DFT results

According to r2SCAN, Ca₃Zn₂Al₄ (space group No. 12) (remark: metallic, and in good metals electrons carry most of the heat) has a bulk over shear modulus of 1.22, a longitudinal sound speed of 6.00 km/s, a transverse sound speed of 3.75 km/s, a mean sound speed of 4.14 km/s, a Debye temperature of 439 K and a minimum lattice thermal conductivity of 0.96 W/(m K).
At the r2SCAN+rVV10 level, C₁₀H₂₀CaN₂O₈S₂ (space group No. 2) shows a bulk over shear modulus of 2.10, a longitudinal sound speed of 4.65 km/s, a transverse sound speed of 2.51 km/s, a mean sound speed of 2.80 km/s, a Debye temperature of 401 K and a minimum lattice thermal conductivity of 1.2 W/(m K).
According to r2SCAN, Sr2NiRhCu6 (space group R-3) (remark: metallic, and in good metals electrons carry most of the heat) has a bulk over shear modulus of 3.07, a longitudinal sound speed of 4.30 km/s, a transverse sound speed of 2.05 km/s, a mean sound speed of 2.30 km/s, a Debye temperature of 264 K and a minimum lattice thermal conductivity of 0.69 W/(m K).
According to r2SCAN, ZrTa₂Ru₃ (space group No. 123) (remark: metallic, and in good metals electrons carry most of the heat) has a bulk over shear modulus of 2.71, a longitudinal sound speed of 4.97 km/s, a transverse sound speed of 2.47 km/s, a mean sound speed of 2.78 km/s, a Debye temperature of 325 K and a minimum lattice thermal conductivity of 0.86 W/(m K).
According to r2SCAN, CaLaAgS₃ (space group No. 63) has a bulk over shear modulus of 3.35, a longitudinal sound speed of 3.95 km/s, a transverse sound speed of 1.82 km/s, a mean sound speed of 2.06 km/s, a Debye temperature of 212 K and a minimum lattice thermal conductivity of 0.51 W/(m K).
According to r2SCAN, Ca₃PdSn₃Ge₂ (space group No. 189) (remark: metallic, and in good metals electrons carry most of the heat) has a bulk over shear modulus of 2.70, a longitudinal sound speed of 3.98 km/s, a transverse sound speed of 1.98 km/s, a mean sound speed of 2.22 km/s, a Debye temperature of 230 K and a minimum lattice thermal conductivity of 0.54 W/(m K).
According to r2SCAN, Y₂Cu₄Ga₃Sn (space group No. 115) (remark: metallic, and in good metals electrons carry most of the heat) has a bulk over shear modulus of 2.37, a longitudinal sound speed of 4.67 km/s, a transverse sound speed of 2.43 km/s, a mean sound speed of 2.72 km/s, a Debye temperature of 311 K and a minimum lattice thermal conductivity of 0.78 W/(m K).
According to r2SCAN, Ca₄Ni₂RuC₅ (space group No. 12) (remark: metallic, and in good metals electrons carry most of the heat) has a bulk over shear modulus of 2.87, a longitudinal sound speed of 5.84 km/s, a transverse sound speed of 2.85 km/s, a mean sound speed of 3.20 km/s, a Debye temperature of 378 K and a minimum lattice thermal conductivity of 1.0 W/(m K).
At the r2SCAN level, BaZn₃As₃ (space group No. 223) (remark: metallic, and in good metals electrons carry most of the heat) shows a bulk over shear modulus of 7.16, a longitudinal sound speed of 3.55 km/s, a transverse sound speed of 1.22 km/s, a mean sound speed of 1.38 km/s, a Debye temperature of 143 K and a minimum lattice thermal conductivity of 0.40 W/(m K).
At the r2SCAN level, Ta₂Nb₃Mo₂ (space group No. 12) (remark: metallic, and in good metals electrons carry most of the heat) shows a bulk over shear modulus of 3.48, a longitudinal sound speed of 5.00 km/s, a transverse sound speed of 2.28 km/s, a mean sound speed of 2.57 km/s, a Debye temperature of 296 K and a minimum lattice thermal conductivity of 0.80 W/(m K).
According to r2SCAN+rVV10, BaAg₂SiTe₂Se₂ (space group No. 5) has a bulk over shear modulus of 2.57, a longitudinal sound speed of 3.07 km/s, a transverse sound speed of 1.56 km/s, a mean sound speed of 1.74 km/s, a Debye temperature of 170 K and a minimum lattice thermal conductivity of 0.37 W/(m K).
At the r2SCAN level, Hf(P₂S₆)₂ (space group No. 88) shows a bulk over shear modulus of 3.01, a longitudinal sound speed of 3.77 km/s, a transverse sound speed of 1.81 km/s, a mean sound speed of 2.03 km/s, a Debye temperature of 211 K and a minimum lattice thermal conductivity of 0.50 W/(m K).